Calculated properties

At the r²SCAN+rVV10 level, Rb2S2 [Immm, orthorhombic] shows a main component Vzz of the EFG tensor at Rb of -1.78 ×10²¹ V/m², an EFG asymmetry parameter η at the Rb site of 0.55, an unsigned quadrupole coupling constant (QCC) of Rb of 5.74 MHz, a max. NQR freq. (Rb) of 3.01 MHz, a main component Vzz of the EFG tensor at S of 28.1 ×10²¹ V/m² and an EFG asymmetry parameter η at the S site of 0.04.